QSGW gives orthorhombic AsMg2N3 [No. 36] a QSGW direct band gap of 5.73 eV.